Simulation summary

Calculations on NH4VP2O7 (space group P21/c) with r²SCAN+U yield a N 2p electron count per atom (filled states) of 4.2, a band center ε_2p − E_VBM of occupied N states of -8.54 eV, a H 1s electron count per atom (filled states) of 0.5, a band center ε_1s − E_VBM of occupied H states of -8.65 eV, a V 3d electron count per atom (filled states) of 3.0 and a band center ε_3d − E_VBM of occupied V states of -2.25 eV.
With r²SCAN+rVV10, we obtain for YI4 (space group C2/m, No. 12) a hull distance of 71 meV per atom, a cohesive energy per atom of 3.26 eV/atom, a ρ_calc of 3.98 g/cm³ and a DFT+SOC formation energy of -1.213 eV/atom.